DFT results

With r2SCAN+U, we obtain for Li2VO(SO4)2 (I4cm) a Pugh's ratio B/G of 1.72, a longitudinal sound velocity of 5.54 km/s, a shear wave velocity of 3.17 km/s, an average sound speed v_avg of 3.53 km/s, a Debye characteristic temperature of 457 K and a κ_min of 1.3 W m-1 K-1. Calculations on Lu2Ir2O7 (Fd-3m) with r2SCAN meta-GGA (remark: metallic, and in good metals electrons carry most of the heat) yield a Pugh's ratio B/G of 2.32, a longitudinal sound velocity of 5.68 km/s, a shear wave velocity of 2.97 km/s, an average sound speed v_avg of 3.32 km/s, a Debye characteristic temperature of 437 K and a κ_min of 1.3 W m-1 K-1. With r2SCAN meta-GGA, we obtain for Pt8In2Sb (No. 123) (remark: metallic, and in good metals electrons carry most of the heat) a Pugh's ratio B/G of 3.10, a longitudinal sound velocity of 4.14 km/s, a shear wave velocity of 1.97 km/s, an average sound speed v_avg of 2.21 km/s, a Debye characteristic temperature of 256 K and a κ_min of 0.68 W m-1 K-1. With r2SCAN meta-GGA, we obtain for ScZr4Zn (No. 123) (remark: metallic, and in good metals electrons carry most of the heat) a Pugh's ratio B/G of 2.36, a longitudinal sound velocity of 4.75 km/s, a shear wave velocity of 2.47 km/s, an average sound speed v_avg of 2.76 km/s, a Debye characteristic temperature of 293 K and a κ_min of 0.68 W m-1 K-1.